Calculated properties

Formula	Symmetry	Theory	Result
CZTS	I4̄	r2SCAN+rVV10	unit cell volume 313.3 Å³; number of atoms in the cell 16
Pu₃BaCs₂O₁₂	P1̄	r²SCAN	volume of the unit cell 326.7 Å³; number of formula units Z 1
Pd₃Tl₂Se₄	Fmmm	r²SCAN	unit cell volume 889.5 Å³; number of atoms in the cell 36; volume per atom 24.71 Å³
FeMn₂O₄	C2/m	r2SCAN+U	cell volume V 308.0 Å³; number of formula units Z 4
Pb₂Cs₂Br₃I₃	Pmm2	PBE	unit cell volume 480.4 Å³; number of formula units Z 1
Ti4Mo2CN	P-3m1	r²SCAN	cell volume V (8 atoms) 106.6 Å³; volume per atom 13.32 Å³
BiTiO₃	Pm3̄m	PBEsol	unit-cell volume 60.25 Å³; number of formula units Z 1
Ca4Ag4BiSb3	Pm	r²SCAN	volume of the conventional unit cell (12 atoms) 304.3 Å³; volume per atom 25.36 Å³
zinc-blende Sn₀.₅Ge₀.₅	-	MACE-MPA-0 (machine-learned potential)	volume of the conventional unit cell 227.8 Å³; number of atoms in the cell 8
W2GeP	P4mm	HSEsol	unit cell volume (4 atoms) 56.45 Å³
Mg2Zn2In	P4/mbm	r²SCAN	unit cell volume 195.1 Å³; number of formula units Z 2
WNbS2Se2	P3m1	rev-vdW-DF2	cell volume V (6 atoms) 119.2 Å³
ordered Sr₀.₂₅Ca₀.₇₅Te₀.₇₅S₀.₂₅	Amm2	PET-MAD-S 1.6 (machine-learned potential)	cell volume 499.4 Å³; number of atoms in the cell 16
FeAs₂O₆	P3̄1m	r2SCAN+U	unit cell volume 91.62 Å³; number of atoms in the cell 9
RhCoP	P4/nmm	r²SCAN	unit cell volume 75.42 Å³; number of formula units Z 2
Ti3Al5	Pmmm	r²SCAN	unit cell volume (Z = 1) 126.7 Å³